Calculations on monoclinic Hf4ZnAl intermetallic (C2/m, monoclinic) with r2SCAN yield a compression modulus of 117 GPa.